First-principles data

At the r²SCAN+rVV10 level, rhombohedral LiHoS₂ (space group R-3m) shows a mass per unit volume of 4.94 g/cm3 and an energy above the convex hull of competing phases of -63 meV per atom. According to r²SCAN, tetragonal Ca₂Pt₄Zn₃Ga (space group P-4m2) has a mean Ca Bader volume of 13.7 Å³, a mean Pt Bader volume of 25.4 Å³, a mean Zn Bader volume of 13.7 Å³ and a mean Ga Bader volume of 14.7 Å³.